Simulation summary

MACE-MPA-0 (machine-learned potential) predicts that Ba2SrSnO (P4/mmm) has a conventional cell volume (5 atoms) of 157.8 Å³.
r²SCAN+rVV10 predicts that CrHfO5 (Pnnm, #58) has a conventional cell volume (Z = 4) of 348.6 Å³.
r²SCAN+D3(BJ)-ATM predicts that VZn3 (Cmcm, #63) has a conventional cell volume (16 atoms) of 220.3 Å³.
PET-OMat-S (machine-learned potential) gives PdPtSn2 (Pmn2_1, #31) a conventional cell volume (Z = 2) of 159.5 Å³ and a volume per atom of 19.93 Å³.
HSE06 predicts that RuIrGeSi (P4mm, #99) has a conventional cell volume (Z = 1) of 53.31 Å³.
PBEsol predicts that CuPt-ordered In2PAs (R3m, #160) has a conventional cell volume (hexagonal axes) of 321.5 Å³ and a number of formula units Z of 3.
MACE-MPA-0+D3(BJ) (machine-learned potential) gives Ga2PAs (P3m1, #156) a conventional cell volume (4 atoms) of 86.50 Å³.
PBEsol predicts that V5Ni (Cmmm) has a conventional cell volume (Z = 2) of 149.2 Å³.
PBEsol+D3 predicts that beta-AgI (P63mc) has a conventional cell volume of 129.1 Å³ and a number of formula units Z of 2.
SevenNet-l3i5 (machine-learned potential) predicts that hcp nickel has a conventional cell volume (2 atoms) of 21.64 Å³.
PBE predicts that LiMg2Zn (Fm-3m, #225) has a conventional cell volume of 290.7 Å³ and a number of atoms in the cell of 16.
PBEsol gives MgZrCo4 (F-43m, #216) a conventional cell volume (Z = 4) of 306.5 Å³.
MACE-MPA-0 (machine-learned potential) predicts that YPtAs (P6_3mc, #186) has a conventional cell volume of 123.6 Å³, a number of atoms in the cell of 6 and a volume per atom of 20.61 Å³.
PBEsol gives β-PbO2 (P42/mnm) a conventional cell volume (6 atoms) of 85.32 Å³.
r²SCAN+U predicts that YFe2O5 (Pmmn, #59) has a conventional cell volume of 197.0 Å³ and a number of atoms in the cell of 16.
PET-OMAD-S+D3(BJ) (machine-learned potential) predicts that Al3InAsSb3 (R3m, #160) has a conventional cell volume (hexagonal axes) of 666.9 Å³ and a number of formula units Z of 3.